DFT results

crystal; space group; functional; remark; ΔHf [eV atom⁻¹]
YAgHfS4; Imma; mBEEF; doubtful: it includes the strain energy of another functional's geometry; -1.64
BeSnAsP; I2_12_12_1; r2SCAN meta-GGA; -; -0.27